Computed values

* TaNb2Mo2Rh (space group I4mm, #107): DFT-HSE06 cell volume (24 atoms) 390.9 Å³, volume per atom 16.29 Å³
* AgCuScAlS4 (space group I-4, #82): DFT-PBEsol unit-cell volume (Z = 2) 325.9 Å³, volume per atom 20.37 Å³
* SnSe2 (space group Fd-3m): rev-vdW-DF2 conventional cell volume 1295 Å³, number of atoms in the cell 48, volume per atom 26.98 Å³
* InLi7O4 (space group Pmmm): MACE-MPA-0 (machine-learned potential) unit cell volume 138.7 Å³, number of atoms in the cell 12, volume per atom 11.56 Å³
* Sr2Ti2P2OF2 (space group I4/mmm, #139): SevenNet-0 (machine-learned potential) unit-cell volume (Z = 2) 296.8 Å³
* Cs2Co2O5 (space group R-3m, #166): r²SCAN+U conventional cell volume (hexagonal axes, Z = 3) 634.0 Å³, volume per atom 23.48 Å³
* TaNb2MoCo8 (space group P3m1, #156): DFT-HSE06 (remark: doubtful) cell volume (Z = 1) 159.8 Å³
* Ca8La8CuFe8Ta7O48 (space group P1, #1): r²SCAN+U conventional cell volume 995.2 Å³, number of formula units Z 1
* beta-trigermanium tetranitride (space group P6_3/m, #176): SCAN unit-cell volume (Z = 2) 173.2 Å³
* V2CP MAX phase (space group P63/mmc): DFT-PBEsol unit-cell volume (8 atoms) 86.22 Å³
* Ba4Lu2ScHO7I2 (space group I4mm, #107): DFT-r2SCAN unit-cell volume (Z = 2) 693.9 Å³
* PtO2 (platinic oxide) (space group R-3m, #166): DFT-r2SCAN cell volume V (hexagonal axes, 18 atoms) 219.8 Å³
* ordered In0.75Al0.25As (space group Pm, #6): DFT-r2SCAN volume of the unit cell (8 atoms) 215.5 Å³, volume per atom 26.94 Å³
* Pt5S3Se5Te2 (space group P3m1, #156): r²SCAN+rVV10 unit cell volume 319.0 Å³, number of formula units Z 1
* AuCr2SbO4 (space group P3, #143): r²SCAN+U+rVV10 cell volume 971.3 Å³, number of formula units Z 9, volume per atom 13.49 Å³
* SeBr2Cl2 (space group P2/c, #13): r²SCAN+rVV10 volume of the conventional unit cell (10 atoms) 288.9 Å³
* FrCsTiCl6 (space group F-43m, #216): PET-MAD-S 1.6 (machine-learned potential) volume of the unit cell 1088 Å³, number of formula units Z 4
* NbRuCo4 (space group F-43m, #216): MACE-MPA-0 (machine-learned potential) cell volume V 297.4 Å³, number of atoms in the cell 24
* NaGaSe2 (space group I-42d, #122): MACE-MPA-0 (machine-learned potential) unit cell volume (16 atoms) 435.6 Å³, volume per atom 27.22 Å³
* Zr2WTi3 (space group R-3m, #166): rev-vdW-DF2 unit cell volume (hexagonal axes, 18 atoms) 334.2 Å³
* Pt7Al (space group P4/mbm, #127): DFT-r2SCAN unit cell volume (32 atoms) 481.3 Å³, volume per atom 15.04 Å³
* ThS (thorium monosulphide) (space group Fm-3m, #225): revTPSS unit cell volume 184.8 Å³, number of formula units Z 4
* Ag2MgS2 (space group P21/c): DFT-PBEsol unit cell volume (Z = 2) 191.5 Å³, volume per atom 19.15 Å³
* BAl6Sb3As4 (space group C2/m): DFT-r2SCAN volume of the unit cell 551.8 Å³, number of formula units Z 2, volume per atom 19.71 Å³
* BiSeBr (bismuth selenide bromide) (space group Pnma, #62): vdW-DF3-opt2 unit cell volume 354.2 Å³, number of formula units Z 4, volume per atom 29.52 Å³
* Hf4AlC2Se (space group P-6m2, #187): PET-OMAD-S (machine-learned potential) unit-cell volume (8 atoms) 127.1 Å³
* NF3 (trifluoramine) (space group R3m, #160): r²SCAN+rVV10 unit cell volume (hexagonal axes, Z = 3) 162.0 Å³
* Ag3SI (silver sulfoiodide) (space group Pm-3m, #221): PET-OMAD-S+D3(BJ) (machine-learned potential) unit cell volume (Z = 1) 109.9 Å³
* Sr2AuCuAs2 (space group P-6m2, #187): TM cell volume 138.2 Å³, number of formula units Z 1, volume per atom 23.03 Å³
* Rn (space group Im-3m, #229): PET-MAD-S 1.6+D3(BJ) (machine-learned potential) volume of the conventional unit cell 138.9 Å³, number of atoms in the cell 2
* Ba4Ti2Nb4O13 (space group Fmm2, #42): DFT-r2SCAN volume of the conventional unit cell 1287 Å³, number of atoms in the cell 92
* Hf2TaRh5 (space group Pbam, #55): DFT-r2SCAN unit cell volume 253.9 Å³, number of formula units Z 2, volume per atom 15.87 Å³